Simulation summary

rhombohedral Ga₄ZnAs₄S (space group R3m, no. 160) by HISS -> theoretical band gap by HISS 1.87 eV, theoretical excess of the least direct gap over the band gap by HISS 0.00 eV